Simulation summary

## wurtzite-derived Mg2N3P, Li interstitial, at the defect's most favorable μ limit
r2SCAN with HSE06 band edges results
remark: further charges may be stable
formation energy with Fermi level in mid gap: 1.99 eV

## matlockite-type SrClF in P4/nmm, Sr vacancy, in the growth that favours it most
r2SCAN with HSE06 band edges results
formation energy with Fermi level in mid gap: 0.66 eV

## SSb2Te2 in R-3m, S self-interstitial, at the defect's most favorable μ limit
r2SCAN+rVV10 with HSE06 band edges results
formation energy with Fermi level in mid gap: 1.98 eV

## thallium bismuth sulfide (TlBiS2) in R-3m, Pb-on-Tl substitution, at the defect's most favorable μ limit
r2SCAN+rVV10 with HSE06 band edges results
formation energy with Fermi level in mid gap: 0.02 eV

## Hf2RhIrAs2 in Pm, C on As's site, site 1b at 0.12 0.5 0.88, in the growth that favours it most
r2SCAN with HSE06 band edges results
remark: further charges may be stable
formation energy with Fermi level in mid gap: 5.14 eV

## B2O4Pd in I-42d, S-on-O substitution, site 16e, (x, y, z) = (0.07, 0.66, 0.25), μ limit with the lowest defect E_form
r2SCAN with HSE06 band edges results
formation energy with Fermi level in mid gap: 4.36 eV

## BS3Tl3 in P21/m, S-site vacancy, Wyckoff position 4f (0.25, 0.59, 0.18), growth conditions most favorable for the defect
r2SCAN with HSE06 band edges results
remark: further charges may be stable
formation energy with Fermi level in mid gap: 1.22 eV

## monocalcium aluminate-II, La-on-Ca substitution, site 4e, (x, y, z) = (0.0, 0.21, 0.13), μ limit with the lowest defect E_form
r2SCAN with HSE06 band edges results
remark: further charges may be stable
formation energy with Fermi level in mid gap: -1.16 eV